r2SCAN predicts that TiCoNi2 (P63/mmc) has a cell volume of 274.1 Å³, a number of formula units Z of 6 and a volume per atom of 11.42 Å³.
MS0 predicts that rhombohedral AlAs$_3$BiIn$_3$ (R3m, rhombohedral) has a cell volume (hexagonal axes) of 702.9 Å³ and a number of atoms in the cell of 24.
PBE predicts that trigonal C$_3$N$_3$Nb$_4$Zr$_2$ (P3m1, trigonal) has a cell volume of 136.8 Å³, a number of atoms in the cell of 12 and a volume per atom of 11.40 Å³.
r²SCAN+rVV10 gives NbTa4Mo (P3m1) a cell volume of 105.1 Å³, a number of atoms in the cell of 6 and a volume per atom of 17.51 Å³.
LDA predicts that hexagonal CuHfSi (P6$_3$/mmc, hexagonal) has a cell volume of 87.66 Å³, a number of formula units Z of 2 and a volume per atom of 14.61 Å³.
HSE06+D3 gives trigonal Se$_8$Sn$_3$Zr (P-3m1, trigonal) a cell volume (12 atoms) of 318.5 Å³.
PET-OMAD-S (machine-learned potential) gives monoclinic GeSiSn (Cm, monoclinic) a cell volume of 303.0 Å³ and a number of atoms in the cell of 12.
rev-vdW-DF2 gives Ga2Se2Te (C2/m) a cell volume (Z = 2) of 248.0 Å³ and a volume per atom of 24.80 Å³.
r2SCAN predicts that rhombohedral La$_{13}$Nd$_6$O$_{28}$ (R-3m, rhombohedral) has a cell volume (hexagonal axes, 141 atoms) of 2284 Å³.
r2SCAN gives tetragonal CdNi$_6$Ta (P4/mmm, tetragonal) a cell volume (Z = 1) of 98.10 Å³.
HSE06 gives rhombohedral GeH$_3$K (R3m, rhombohedral) a cell volume (hexagonal axes) of 269.5 Å³ and a number of formula units Z of 3.
AM05 predicts that cubic Nb$_6$STe (Pm-3, cubic) has a cell volume of 134.5 Å³, a number of atoms in the cell of 8 and a volume per atom of 16.82 Å³.
PW91 predicts that LaYF6 (P2/m) has a cell volume of 131.6 Å³ and a number of formula units Z of 1.
HSE06 predicts that FeB-type PtY (Pnma, orthorhombic) has a cell volume of 176.5 Å³ and a number of formula units Z of 4.
MACE-MPA-0 (machine-learned potential) predicts that TiP (P63/mmc) has a cell volume (Z = 4) of 123.3 Å³.
r2SCAN predicts that monoclinic Co$_3$Fe$_2$Sn (C2/m, monoclinic) has a cell volume of 153.5 Å³, a number of atoms in the cell of 12 and a volume per atom of 12.79 Å³.